First-principles data

Ti3SiC2(0001) contact to 4H-SiC(0001) with interstitial Cl at the interface, sheet concentration of 0.76×10¹⁴ atoms/cm² by r²SCAN (remark: an idealized interface; this method failed its lab check on Si and Ge) => impurity segregation energy at the interface with respect to the 4H-SiC bulk -5.09 eV, ΔE_seg (Ti3SiC2 bulk → interface) 3.48 eV, ΔφBn, doped minus clean interface -0.08 eV
substitutional Zn on Ge or Si sites at the Si/Si0.75Ge0.25(001) heterointerface, sheet concentration of 1.66×10¹⁴ atoms/cm² by HSE06 (remark: the alloy is an ordered stand-in) => ΔE_seg (Si0.75Ge0.25 bulk → interface) -0.07 eV, E(impurity at interface) − E(impurity in bulk Si) -0.33 eV, energy to move the impurity from the Si0.75Ge0.25 interior to the silicon interior 0.26 eV
sulfur replacing germanium or silicon at the interface of Si0.5Ge0.5 grown on (001)-oriented germanium, sheet concentration of 0.78×10¹⁴ atoms/cm² by r²SCAN (remark: the alloy is an ordered stand-in) => E(impurity at interface) − E(impurity in bulk Ge) -0.17 eV, ΔE_seg (Si0.5Ge0.5 bulk → interface) 0.06 eV
As in place of Si at the interface of C54-TiSi2(111) on Si(001), 1.12×10¹⁴ per cm² by HSE06 (remark: an idealized interface; the same calculation in r2SCAN failed its lab check) => E(impurity at interface) − E(impurity in bulk Si) -0.94 eV, ΔE_seg from C54-TiSi2 -0.32 eV, partition energy E_part, TiSi2 (C54) vs. silicon, positive if the dopant prefers Si -0.62 eV, ΔφBn, doped minus clean interface 0.01 eV